DFT results

rhombohedral CsKO (R3m) was studied in MACE-MPA-0 (machine-learned potential) (remark: doubtful: it relaxed to a cell whose proportions differ from the given one's by over 8%), where its unit cell volume (hexagonal axes) equals 332.4 Å³ and its number of atoms in the cell equals 9. rhombohedral MoSe₂ (R3̄m) was studied in rev-vdW-DF2, where its volume of the unit cell (hexagonal axes, 18 atoms) equals 362.7 Å³.